DFT results

r2SCAN run on TlBSe3 in Cc finished: electron effective mass = 0.41 electron masses
HLE17 run on AcAgOSe in P4/nmm finished: electron effective mass = 0.28 electron masses
r2SCAN+rVV10 run on yttrium vanadium selenide YVSe4 in P-1 finished: electron effective mass = 2.20 electron masses
PBEsol run on barium aluminum titanium oxide BaAl2Ti2O8 in P-3 (remark: doubtful) finished: electron effective mass = 5.18 electron masses
HISS run on HgZn3STe3 in R3m finished: electron effective mass = 0.13 electron masses
r2SCAN+rVV10 run on PbHgBr2I2 in C2/m (remark: doubtful) finished: electron effective mass = 0.29 electron masses
r2SCAN+rVV10 run on C2H3KS3 in P21/c finished: electron effective mass = 3.40 electron masses
r2SCAN+rVV10 run on magnesium antimonide MgSb in Pbca finished: electron effective mass = 0.37 electron masses
r2SCAN run on TlCuIF2 in P21/m finished: electron effective mass = 1.20 electron masses
r2SCAN run on LiThNSe in R-3m finished: electron effective mass = 0.64 electron masses
HSE06+D3 run on 1T-hafnium(IV) selenide in P-3m1, [1-100] axis strained uniaxially by +4.5% finished: electron effective mass = 0.46 electron masses
LDA run on Hf2CN4 in P-3m1, +1% biaxial strain in the (0001) plane finished: electron effective mass = 1.13 electron masses
rVV10 run on tin platinum sulfide Sn2PtS6 in C2/m, two-dimensional structure, layer number N = 1 finished: electron effective mass = 0.78 electron masses
r2SCAN run on RbAuSiH6 in P1 finished: electron effective mass = 0.83 electron masses
SCAN run on InBN2 in R3m finished: electron effective mass = 0.18 electron masses
r2SCAN run on Ca(HF)(AsF6)2 in P21/c finished: electron effective mass = 1.10 electron masses
r2SCAN+rVV10 run on lutetium indium oxide Lu7InO12 in Pm finished: electron effective mass = 0.63 electron masses
HSEsol run on silver thallium gallium telluride Ag3TlGa2Te6 in I-4 finished: electron effective mass = 0.07 electron masses
r2SCAN+D3(BJ) run on cesium potassium sodium hydride CsK2Na2H5 in C2/m finished: electron effective mass = 0.65 electron masses
r2SCAN run on Ca2(PO4)Cl in Pbcm finished: electron effective mass = 0.57 electron masses
r2SCAN run on thallium strontium rhodium oxide TlSr3RhO6 in R-3c finished: electron effective mass = 0.60 electron masses
r2SCAN+rVV10 run on C15H10ClFO in P-1 finished: electron effective mass = 7.80 electron masses
r2SCAN run on CdBe2HgTe4 in I-42m finished: electron effective mass = 0.27 electron masses
r2SCAN+U run on manganese gallium tungsten oxide MnGa2WO8 in Cmmm finished: electron effective mass = 0.75 electron masses
AK13 run on YCuSe2 in C2/m (remark: doubtful) finished: electron effective mass = 1.16 electron masses
r2SCAN+rVV10 run on RuBrCl3 in C2/m finished: electron effective mass = 3.20 electron masses
r2SCAN run on Y6WO12 in R-3 finished: electron effective mass = 9.40 electron masses
r2SCAN+rVV10 run on KLiBr2 in Cmcm finished: electron effective mass = 0.39 electron masses
r2SCAN run on gallium selenide GaSe2 in P1, [100] axis strained uniaxially by +0.8% finished: electron effective mass = 0.24 electron masses
LDA run on Ra2SO in Imm2 finished: electron effective mass = 0.24 electron masses
r2SCAN+rVV10 run on NaTl2Br3 in Immm finished: electron effective mass = 0.46 electron masses
r2SCAN run on sodium strontium actinium fluoride NaSr2AcF8 in Pmmm finished: electron effective mass = 0.53 electron masses